Simulation summary

According to PBE+D3(BJ), rhombohedral InSe has a conventional cell volume (hexagonal axes) of 352.0 Å³ and a number of atoms in the cell of 12.
At the PBE0 level, La2Zr2O7 pyrochlore shows a conventional cell volume (Z = 8) of 1254 Å³.
According to r2SCAN, V2SnO6 (space group P-31m, No. 162) has a conventional cell volume (9 atoms) of 93.43 Å³.
At the r²SCAN+rVV10 level, NaIn2Ga (space group Pnma, No. 62) shows a conventional cell volume of 378.1 Å³ and a number of formula units Z of 4.
According to LDA, C54 TiGe2 (space group Fddd) has a conventional cell volume of 362.2 Å³ and a number of formula units Z of 8.
At the PBEsol level, TaV2C2 (space group R-3m) shows a conventional cell volume (hexagonal axes) of 163.6 Å³ and a number of atoms in the cell of 15.
According to rev-vdW-DF2, Ge2Si (space group Fm-3m) has a conventional cell volume of 249.0 Å³, a number of atoms in the cell of 12 and a volume per atom of 20.75 Å³.
At the SevenNet-0 (machine-learned potential) level, Hf2Ti3NbN6 (space group Cm, No. 8) shows a conventional cell volume (Z = 2) of 254.9 Å³.
According to r²SCAN+D3(BJ), zinc-blende BP (space group F-43m, No. 216) has a conventional cell volume (Z = 4) of 92.39 Å³ and a volume per atom of 11.55 Å³.
At the r²SCAN+rVV10 level, Ag2Sn2Ge3P6 (space group I-42m, No. 121) shows a conventional cell volume of 1117 Å³ and a number of atoms in the cell of 52.
According to r2SCAN, MoW6 (space group C2/m, No. 12) has a conventional cell volume (Z = 2) of 223.1 Å³.
According to r²SCAN+rVV10, Tl2CuSnCl6 (space group Fm-3m) has a conventional cell volume of 1024 Å³ and a number of atoms in the cell of 40.
According to r2SCAN, W2Os3Be (space group P6_3/mmc, No. 194) has a conventional cell volume (Z = 2) of 168.0 Å³.
According to HSE06+D3, HfZr2S6 (space group P-31m, No. 162) has a conventional cell volume of 207.0 Å³ and a number of atoms in the cell of 9.
According to PET-OMat-S+D3(BJ) (machine-learned potential), TaReS4 (space group Pm, No. 6) has a conventional cell volume (6 atoms) of 106.9 Å³.
At the PET-OMat-S (machine-learned potential) level, Nb4Rh (space group R-3m, No. 166) shows a conventional cell volume (hexagonal axes) of 261.1 Å³ and a number of atoms in the cell of 15.